1. Al2MgS6Te in C2/c: DFT-r2SCAN elastic tensor component C44 31.5 GPa, elastic tensor component C55 23.5 GPa, elastic tensor component C66 24.7 GPa, elastic tensor component C15 -0.8 GPa, elastic tensor component C25 -3.3 GPa, elastic tensor component C35 1.5 GPa
2. As6Sn2Sr5 in Pbam: r2SCAN+rVV10 elastic tensor component C44 25.5 GPa, elastic tensor component C55 19.8 GPa, elastic tensor component C66 36.0 GPa
3. AlLa2Pt in Amm2: DFT-r2SCAN elastic tensor component C44 15.1 GPa, elastic tensor component C55 2.0 GPa, elastic tensor component C66 18.0 GPa
4. ClMoO4Tb in C2/m: DFT-r2SCAN elastic tensor component C11 150 GPa, elastic tensor component C12 42.6 GPa, elastic tensor component C13 67.8 GPa, elastic tensor component C22 164 GPa, elastic tensor component C23 29.4 GPa, elastic tensor component C33 129 GPa
5. CeK3P2S8 in P21/c: r2SCAN+rVV10 (remark: elastically unstable) elastic tensor component C46 -7.2 GPa
6. Ag2AsBiS4 in Imma: DFT-r2SCAN elastic tensor component C11 107 GPa, elastic tensor component C12 56.6 GPa, elastic tensor component C13 55.3 GPa, elastic tensor component C22 96.0 GPa, elastic tensor component C23 66.6 GPa, elastic tensor component C33 102 GPa
7. Cu7Pd3 in C2/m: DFT-r2SCAN elastic tensor component C44 84.9 GPa, elastic tensor component C55 36.8 GPa, elastic tensor component C66 73.9 GPa, elastic tensor component C15 19.1 GPa, elastic tensor component C25 9.4 GPa, elastic tensor component C35 -27.2 GPa
8. AlAuSr2 in P21/m: DFT-r2SCAN elastic tensor component C44 9.8 GPa, elastic tensor component C55 15.9 GPa, elastic tensor component C66 10.9 GPa, elastic tensor component C15 3.5 GPa, elastic tensor component C25 -2.1 GPa, elastic tensor component C35 -5.7 GPa
9. CoC8O4F4·4H2O in P-1: r2SCAN+U+rVV10 elastic tensor component C45 5.8 GPa, elastic tensor component C46 -2.6 GPa, elastic tensor component C56 -7.6 GPa
10. Au4Ba3Zn2 in C2/m: DFT-r2SCAN elastic tensor component C46 1.7 GPa
11. F6In2Mn in P-1: r2SCAN+U elastic tensor component C44 21.4 GPa, elastic tensor component C55 32.8 GPa, elastic tensor component C66 41.6 GPa, elastic tensor component C14 -0.5 GPa, elastic tensor component C15 -5.9 GPa, elastic tensor component C16 -2.7 GPa
12. CCr2Si2Y2 in C2/m: DFT-r2SCAN elastic tensor component C46 8.4 GPa
13. GeS3Se2Y6 in C2/m: DFT-r2SCAN elastic tensor component C44 72.7 GPa, elastic tensor component C55 72.5 GPa, elastic tensor component C66 53.7 GPa, elastic tensor component C15 -24.2 GPa, elastic tensor component C25 24.1 GPa, elastic tensor component C35 0.5 GPa
14. AsBaNi2P in I4mm: DFT-r2SCAN elastic tensor component C11 150 GPa, elastic tensor component C12 16.9 GPa, elastic tensor component C13 62.3 GPa, elastic tensor component C33 98.6 GPa, elastic tensor component C44 42.4 GPa, elastic tensor component C66 23.6 GPa
15. Bi3S6Sc in R-3: r2SCAN+rVV10 elastic tensor component C15 1.4 GPa
16. GaNi4Y in Cmmm: DFT-r2SCAN elastic tensor component C11 240 GPa, elastic tensor component C12 102 GPa, elastic tensor component C13 106 GPa, elastic tensor component C22 254 GPa, elastic tensor component C23 101 GPa, elastic tensor component C33 290 GPa
17. Nb2P2V3 in C2/m: DFT-r2SCAN elastic tensor component C46 3.3 GPa
18. VOF2 in P1: r2SCAN+U elastic tensor component C44 61.9 GPa, elastic tensor component C55 56.7 GPa, elastic tensor component C66 56.1 GPa, elastic tensor component C14 27.4 GPa, elastic tensor component C15 0.7 GPa, elastic tensor component C16 -0.4 GPa
19. Ag3Bi3S8Zr in R-3m: DFT-r2SCAN elastic tensor component C11 112 GPa, elastic tensor component C12 45.1 GPa, elastic tensor component C13 41.6 GPa, elastic tensor component C33 67.7 GPa, elastic tensor component C44 10.2 GPa, elastic tensor component C14 -1.5 GPa
20. Hf2NZr in Cmmm: DFT-r2SCAN elastic tensor component C11 237 GPa, elastic tensor component C12 99.2 GPa, elastic tensor component C13 70.8 GPa, elastic tensor component C22 267 GPa, elastic tensor component C23 57.9 GPa, elastic tensor component C33 335 GPa
21. NaS2Sn in R-3m: DFT-r2SCAN elastic tensor component C11 84.5 GPa, elastic tensor component C12 34.3 GPa, elastic tensor component C13 27.5 GPa, elastic tensor component C33 73.5 GPa, elastic tensor component C44 30.3 GPa, elastic tensor component C14 8.7 GPa
22. O2S22Sr6V9 in P-1: DFT-r2SCAN elastic tensor component C44 15.1 GPa, elastic tensor component C55 34.5 GPa, elastic tensor component C66 10.7 GPa, elastic tensor component C14 0.2 GPa, elastic tensor component C15 0.7 GPa, elastic tensor component C16 -1.2 GPa
23. Y2Co2SnSiC in Cm: DFT-r2SCAN elastic tensor component C46 6.5 GPa
24. AgCa2Ge2Si in Fmmm: DFT-r2SCAN elastic tensor component C11 165 GPa, elastic tensor component C12 20.0 GPa, elastic tensor component C13 53.7 GPa, elastic tensor component C22 82.9 GPa, elastic tensor component C23 19.9 GPa, elastic tensor component C33 165 GPa